triclinic Mn5Ti(PO4)6 (space group P1) was studied in r2SCAN+U, where its me* (4° from [110]) equals 0.85 m_0, its me* (4° from [1−10]) equals 0.91 m_0 and its effective electron mass at 3° to the ab-plane normal equals 28 m_0.
Within r2SCAN, orthorhombic barium calcium zinc sulfide BaCa2ZnS4 (space group Cmcm) is found to have an electron effective mass along the a axis of 0.26 m_0, an electron effective mass along [010] of 0.58 m_0 and a conduction-band effective mass along c of 0.97 m_0.
Within r2SCAN+rVV10, trigonal cesium magnesium tin chloride Cs3MgSn2Cl9 (space group P-3m1) is found to have a me* in the ab plane of 0.40 m_0 and a conduction-band effective mass along c of 1.0 m_0.
Tl2Sr2NpO6 (space group C2/m) was studied in r2SCAN, where its me* (7° from [101]) equals 3.0 m_0, its me* (10° from [10−1]) equals 3.4 m_0 and its electron effective mass along [010] equals 4.5 m_0.
Within r2SCAN, orthorhombic CaHfO3 (space group Pnma) is found to have an electron effective mass along [010] of 0.71 m_0, an electron effective mass along the a axis of 1.0 m_0 and a conduction-band effective mass along c of 1.3 m_0.
orthorhombic NaEu(CO3)2 (space group Pmc2_1) was studied in r2SCAN, where its electron effective mass along the a axis equals 4.2 m_0 and its conduction-band effective mass along c equals 12 m_0.
triclinic manganese tin fluoride MnSnF4 (space group P-1) was studied in r2SCAN+U, where its electron effective mass along a direction 8° from [001] equals 0.48 m_0, its me* (22° from [110]) equals 0.81 m_0 and its me* (13° from [1−10]) equals 0.85 m_0.
monoclinic silver arsenide Ag2As3 (space group C2/m) was studied in r2SCAN, where its mn* at 18° to the bc-plane normal equals 0.19 m_0, its electron effective mass along a direction 18° from [001] equals 0.21 m_0 and its electron effective mass along [010] equals 1.1 m_0.
monoclinic PdGa2Br4Cl4 (space group C2/m) was studied in r2SCAN+rVV10, where its electron effective mass along [010] equals 1.6 m_0 and its me* (18° from [101]) equals 32 m_0.
triclinic lanthanum zirconium oxide La4Zr3O12 (space group P-1) was studied in r2SCAN, where its electron effective mass at 3° from the b axis equals 1.0 m_0, its effective electron mass at 12° to the ab-plane normal equals 1.5 m_0 and its mn* at 2° to the bc-plane normal equals 31 m_0.
monoclinic vanadium cobalt iridium silicide V2CoIrSi2 (space group Pm) was studied in r2SCAN, where its me* (25° from [10−1]) equals 0.43 m_0 and its effective mass of electrons in the plane perpendicular to that direction equals 0.44 m_0.
Within r2SCAN+U+rVV10, monoclinic MnBrCl2 (space group C2/m) is found to have an effective electron mass at 21° to the ab-plane normal of 1.1 m_0, an electron effective mass along [010] of 2.2 m_0 and a me* (19° from [10−1]) of 35 m_0.
monoclinic strontium yttrium palladium oxide SrY2PdO6 (space group P2_1/c) was studied in r2SCAN, where its electron effective mass along [010] equals 1.7 m_0, its mn* at 14° to the bc-plane normal equals 3.2 m_0 and its electron effective mass along a direction 14° from [001] equals 4.8 m_0.
Within r2SCAN+rVV10, NaScSn2F8 (space group P-1) is found to have an electron effective mass at 17° from the normal to the ac plane of 0.56 m_0, a mn* at 14° to the bc-plane normal of 0.96 m_0 and an electron effective mass along a direction 8° from [001] of 1.5 m_0.
Within r2SCAN+rVV10, C6H3F3 (space group C2/c) is found to have an electron effective mass along [010] of 4.7 m_0, a me* at 6° from a of 5.0 m_0 and an effective electron mass at 6° to the ab-plane normal of 9.4 m_0.
Within r2SCAN+rVV10, rhombohedral potassium sodium tin bromide K3Na3SnBr8 (space group R-3m) is found to have a me* in the ab plane of 0.56 m_0 and a conduction-band effective mass along c of 3.0 m_0.
Within r2SCAN, Na2Y2O(BO3)2 (space group P21/c) is found to have an electron effective mass along [010] of 0.63 m_0, a conduction-band effective mass normal to the (001) plane of 0.65 m_0 and an electron effective mass along the a axis of 0.70 m_0.
monoclinic potassium magnesium hydride K2Mg3H8 (space group C2/m) was studied in r2SCAN, where its mn* at 8° to the bc-plane normal equals 0.34 m_0, its electron effective mass along a direction 8° from [001] equals 0.78 m_0 and its electron effective mass along [010] equals 0.89 m_0.
Within r2SCAN, monoclinic LiGeF5 (space group C2/c) is found to have an electron effective mass along a direction 2° from [001] of 0.70 m_0 and an effective mass of electrons in the plane perpendicular to that direction of 0.93 m_0.
monoclinic RbCrIO6 (space group C2) was studied in r2SCAN, where its electron effective mass along the a axis equals 27 m_0.
Within r2SCAN+rVV10, rhombohedral rubidium sodium iodide RbNaI2 (space group R-3m) is found to have a me* in the ab plane of 0.33 m_0 and a conduction-band effective mass along c of 0.31 m_0.
AlNb4Te8 (space group R3m) was studied in r2SCAN+rVV10, where its me* in the ab plane equals 1.0 m_0 and its conduction-band effective mass along c equals 1.8 m_0.
Within r2SCAN, Na2CeMnS4 (space group Imma) is found to have an electron effective mass along [010] of 8.6 m_0.
Within r2SCAN, YMoN3 (space group Cmcm) is found to have an electron effective mass along the a axis of 0.49 m_0 and a conduction-band effective mass along c of 0.79 m_0.
Ti5O9 (space group P-1) was studied in r2SCAN+U, where its electron effective mass at 13° from the b axis equals 7.7 m_0, its mn* at 42° to the bc-plane normal equals 26 m_0 and its effective electron mass at 30° to the ab-plane normal equals 49 m_0.
monoclinic C11H10ClNO3 (space group P2_1) was studied in r2SCAN+rVV10, where its electron effective mass along a direction 7° from [001] equals 6.7 m_0, its electron effective mass along [010] equals 7.3 m_0 and its mn* at 7° to the bc-plane normal equals 19 m_0.
Within r2SCAN+rVV10, orthorhombic potassium gold plutonium selenide KAuPuSe3 (space group Cmcm) is found to have an electron effective mass along the a axis of 3.3 m_0 and a conduction-band effective mass along c of 26 m_0.
triclinic CsSbBrF3 (space group P-1) was studied in r2SCAN, where its me* at 12° from a equals 0.71 m_0, its electron effective mass at 18° from the normal to the ac plane equals 1.2 m_0 and its effective electron mass at 12° to the ab-plane normal equals 3.5 m_0.
Within r2SCAN+rVV10, KYSeS (space group R3m) is found to have a me* in the ab plane of 0.50 m_0 and a conduction-band effective mass along c of 0.74 m_0.
Within r2SCAN+rVV10, triclinic C14H14CdN2O5 (space group P-1) is found to have a me* at 5° from a of 2.9 m_0 and an electron effective mass at 12° from the b axis of 14 m_0.
rhombohedral indium tantalum fluoride InTaF6 (space group R-3m) was studied in r2SCAN, where its me* in the ab plane equals 5.4 m_0 and its conduction-band effective mass along c equals 8.8 m_0.
Within r2SCAN, triclinic potassium zinc palladium fluoride KZnPd2F8 (space group P-1) is found to have an electron effective mass along a direction 4° from [001] of 2.6 m_0, a mn* at 19° to the bc-plane normal of 9.2 m_0 and an electron effective mass at 21° from the b axis of 10 m_0.